Simulation summary

r2SCAN meta-GGA run on AgYCa₂ (P4mm) finished: real permittivity ε′ at 633 nm = -8.8, absorptive part ε2 of the complex permittivity for 633 nm light = 7.6
r2SCAN meta-GGA run on Ga₄MnZnS₈ (P4̄) finished: one-dimensional r.m.s. amplitude of vibration of zinc atoms at 0 K = 0.048 Å, one-dimensional r.m.s. amplitude of vibration of manganese atoms at 0 K = 0.050 Å, one-dimensional r.m.s. amplitude of vibration of gallium atoms at 0 K = 0.044 Å, one-dimensional r.m.s. amplitude of vibration of sulfur atoms at 0 K = 0.052 Å